{"formula": "magnesium phosphate-III", "xc": "DFT (r2SCAN)", "electron effective mass [m0]": 0.48}
{"formula": "monoclinic Bi2CuSbO6", "sg": "#14", "xc": "DFT (r2SCAN)", "electron effective mass [m0]": 0.90}
{"formula": "rhombohedral BiSbTe3", "sg": "#160", "xc": "HSE06 + SOC", "electron effective mass [m0]": 0.15}
{"formula": "Na4AuBr3", "sg": "Cmmm", "xc": "DFT-PBEsol", "electron effective mass [m0]": 0.33}
{"formula": "orthorhombic BaPb2Te2Se", "sg": "#71", "xc": "GLLB-SC", "electron effective mass [m0]": 0.23}
{"formula": "21R-silicon carbide", "sg": "#160", "case": "at 2 GPa", "xc": "GFN1-xTB (tight binding)", "electron effective mass [m0]": 0.58, "lab value": "SiC (phase not stated) at ambient pressure: electron mass 0.6 m_e (mean value)"}
{"formula": "trigonal SrMgAsH", "sg": "#156", "xc": "DFT-PBEsol", "remark": "doubtful: it relaxed to a cell whose proportions differ from the given one's by over 8%", "electron effective mass [m0]": 0.33}
{"formula": "SrAgSeBr", "sg": "R-3m", "xc": "r²SCAN+rVV10", "electron effective mass [m0]": 0.34}
{"formula": "triclinic C8H10Br2N6Zn", "sg": "#2", "xc": "r²SCAN+rVV10", "electron effective mass [m0]": 5.40}
{"formula": "monoclinic CaPb3Ge2O8", "sg": "#5", "case": "+0.5% uniaxial strain along [010]", "xc": "DFT-PBEsol", "electron effective mass [m0]": 1.27}
{"formula": "monoclinic Si2HCl5", "sg": "#14", "case": "at 1.5 GPa", "xc": "r²SCAN+D3(BJ)", "remark": "doubtful", "electron effective mass [m0]": 2.16}
{"formula": "monoclinic bismuth pyrotitanate (Bi2Ti2O7)", "sg": "#12", "xc": "DFT (r2SCAN)", "electron effective mass [m0]": 1.20}
{"formula": "rhombohedral Hf2ZrS3Se3", "sg": "#146", "xc": "r²SCAN+D3(BJ)", "electron effective mass [m0]": 0.60}
{"formula": "monoclinic Cs2AgP2O7", "sg": "#9", "xc": "DFT (r2SCAN)", "electron effective mass [m0]": 6.30}
{"formula": "monoclinic Rb3NaPbO4", "sg": "#14", "xc": "DFT (r2SCAN)", "electron effective mass [m0]": 0.50}
{"formula": "triclinic C16H15ClN2O6", "sg": "#2", "xc": "r²SCAN+rVV10", "electron effective mass [m0]": 5.80}